AgZnNi₂F₈ in C2/m; r²SCAN+U; mean combined spin moment of each Ag atom and the polarization it induces: 1 μB; mean combined spin moment of each Ni atom and the polarization it induces: 2 μB
TaVF₆ in R3̄m; r²SCAN+U; mean combined spin moment of each Ta atom and the polarization it induces: 1 μB; mean combined spin moment of each V atom and the polarization it induces: 3 μB
RbTcCl₆ in R3̄m; r²SCAN; mean combined spin moment of each Tc atom and the polarization it induces: 2 μB
Tb₂CuGe₄O₁₂ in P1̄; r²SCAN+U; mean combined spin moment of each Cu atom and the polarization it induces: 1 μB
Ca3CrTa3N8 in R-3m; r²SCAN; mean combined spin moment of each Cr atom and the polarization it induces: 3 μB
langasite Ba₃Fe₃NbSi₂O₁₄; r²SCAN+U; mean combined spin moment of each Fe atom and the polarization it induces: 5 μB
KGdSe₄ in P4/nbm; r²SCAN+rVV10; mean combined spin moment of each Gd atom and the polarization it induces: 7 μB
GdMnSbO₆ in P312; r²SCAN+U; mean combined spin moment of each Gd atom and the polarization it induces: 7 μB; mean combined spin moment of each Mn atom and the polarization it induces: 3 μB
LiTlNiF6 in P42nm; r²SCAN+U; mean combined spin moment of each Ni atom and the polarization it induces: 2 μB
BaCuO₂ (barium cuprate) in Cmcm; r²SCAN; mean combined spin moment of each Cu atom and the polarization it induces: 1 μB
HfZrAu₄ in P4/mmm; r²SCAN; mean combined spin moment of each Zr atom and the polarization it induces: 0.31 μB
Ca2CoScO6 in P21/c; r²SCAN+U; mean combined spin moment of each Co atom and the polarization it induces: 2 μB
CrCoP in Pnma; r²SCAN; mean combined spin moment of each Cr atom and the polarization it induces: 2.82 μB; mean combined spin moment of each Co atom and the polarization it induces: 0.38 μB
ZrTiZnIn in P4mm; r²SCAN; mean combined spin moment of each Ti atom and the polarization it induces: 1.23 μB
CoTaWO₆ in P4₂nm; r²SCAN; mean combined spin moment of each Co atom and the polarization it induces: 2.87 μB; mean combined spin moment of each W atom and the polarization it induces: 0.87 μB
KAgCo₂Cl₆ in C2/c; r²SCAN+U+rVV10; mean combined spin moment of each Co atom and the polarization it induces: 3 μB